Calculated properties

Within r2SCAN+rVV10, C12H12CuN2O2S (P-1) is found to have a me* (DOS) of 18 m₀, an effective conduction band density of states (300 K) of 1.9e+21 cm⁻³, an energy of the next same-spin conduction band above the lowest conduction band of 0.40 eV, a hole effective mass of 30 m₀, a hole DOS effective mass of 13 m₀ and a Nv at room temperature of 1.2e+21 cm⁻³. Na2Cu(CO3)(SO4) (P21/m) was studied in r²SCAN, where its me* (DOS) equals 22 m₀, its effective conduction band density of states (300 K) equals 2.7e+21 cm⁻³, its energy of the next same-spin conduction band above the lowest conduction band equals 0.00 eV, its absolute energy difference between the majority- and minority-spin conduction band edges equals 2.94 eV, its hole effective mass equals 2.3 m₀ and its hole DOS effective mass equals 7.2 m₀. Within r²SCAN, Ba2Cu2US5 (C2/m) is found to have a me* (DOS) of 4.5 m₀, an effective conduction band density of states (300 K) of 2.4e+20 cm⁻³, an energy of the next same-spin conduction band above the lowest conduction band of 0.08 eV, an absolute energy difference between the majority- and minority-spin conduction band edges of 0.33 eV, a hole effective mass of 2.1 m₀ and a hole DOS effective mass of 2.5 m₀. CsLi2CeCl6 (R-3) was studied in r2SCAN+U, where its me* (DOS) equals 27 m₀, its effective conduction band density of states (300 K) equals 3.6e+21 cm⁻³, its energy of the next same-spin conduction band above the lowest conduction band equals 0.00 eV, its absolute energy difference between the majority- and minority-spin conduction band edges equals 0.82 eV, its hole DOS effective mass equals 24 m₀ and its Nv at room temperature equals 2.9e+21 cm⁻³. Within r²SCAN, CaGa2O4 (calcium gallate) (Ama2) is found to have a me* (DOS) of 0.38 m₀, an effective conduction band density of states (300 K) of 5.9e+18 cm⁻³, an energy difference between the first and second conduction bands of 2.02 eV, a hole effective mass of 1.5 m₀, a hole DOS effective mass of 1.7 m₀ and a Nv at room temperature of 5.6e+19 cm⁻³. LiInAl2Cl8 (P-3m1) was studied in r2SCAN+rVV10, where its me* (DOS) equals 9.8 m₀, its effective conduction band density of states (300 K) equals 7.7e+20 cm⁻³, its energy difference between the first and second conduction bands equals 0.27 eV, its hole effective mass equals 3.0 m₀, its hole DOS effective mass equals 5.1 m₀ and its Nv at room temperature equals 2.9e+20 cm⁻³. LaBiCu2O2Se2 (P4mm) was studied in r²SCAN, where its me* (DOS) equals 0.24 m₀, its effective conduction band density of states (300 K) equals 3e+18 cm⁻³, its energy difference between the first and second conduction bands equals 1.31 eV, its hole effective mass equals 1.2 m₀, its hole DOS effective mass equals 3.9 m₀ and its Nv at room temperature equals 1.9e+20 cm⁻³. Within r²SCAN, monoclinic double perovskite strontium yttrium niobate is found to have a me* (DOS) of 1.0 m₀, an effective conduction band density of states (300 K) of 2.6e+19 cm⁻³, an energy difference between the first and second conduction bands of 0.06 eV, a hole effective mass of 6.7 m₀, a hole DOS effective mass of 15 m₀ and a Nv at room temperature of 1.4e+21 cm⁻³.